Computed values

Zr$_{15}$VSi$_{16}$ (Cm), vanadium dissolved at low concentration
functional: r²SCAN
enthalpy of solution of the dopant: -0.05 eV
dopant solution energy at the solubility limit: 1.18 eV
solute misfit volume ΔV: -7.6 Å^3
vacancy–solute binding energy E$_{b}$: 0.20 eV

Ti$_{7}$WAl$_{24}$ (P4/mmm), tungsten dissolved at low concentration
functional: r²SCAN
enthalpy of solution of the dopant: -1.03 eV
dopant solution energy at the solubility limit: -0.24 eV
solute misfit volume ΔV: -4.8 Å^3